P-type conduction in PdHfSi [Pnma, orthorhombic] was studied in r²SCAN + spin-orbit coupling (remark: The undoped crystal's own electrons and holes change the coefficient by 10 μV/K or more up to 10²⁰ per cm³ at 300 K, up to 10²¹ at 600 K and up to 10²¹ at 900 K, and the second set's often at heavier doping and lower temperature too. Those values, of which some even have their sign reversed, hang on the overlap, and on giving electrons and holes the same relaxation time. HSE06 gives these bands no gap), where its maximum PF/τ at 300 K equals 11 ×10¹⁰ W/(m K² s), its maximum PF/τ at 600 K equals 18 ×10¹⁰ W/(m K² s) and its maximum PF/τ at 900 K equals 15 ×10¹⁰ W/(m K² s).
Within r²SCAN + spin-orbit coupling, conduction electrons in Sc2MgO4 [Fd-3m, cubic] is found to have a maximum PF/τ at 300 K of 8.1 ×10¹⁰ W/(m K² s), a maximum PF/τ at 600 K of 22 ×10¹⁰ W/(m K² s) and a maximum PF/τ at 900 K of 40 ×10¹⁰ W/(m K² s).